Simulation summary

MoO₃W [R3c, No. 161] was studied in HSE06, where its cell volume V (hexagonal axes) equals 310.2 Å³ and its number of atoms in the cell equals 30. Within MACE-MPA-0 (machine-learned potential), GaMn₄Nb₄Ni₄Zn₃ [P4̄3m, No. 215] is found to have a cell volume V of 220.7 Å³ and a number of formula units Z of 1. As₃Ga₆PSb₂ [Cm, No. 8] was studied in PET-OMAD-S (machine-learned potential), where its cell volume V (Z = 2) equals 489.9 Å³. Within SevenNet-l3i5 (machine-learned potential), Hf3TiO8 [P-4m2] is found to have a cell volume V of 131.7 Å³ and a number of formula units Z of 1.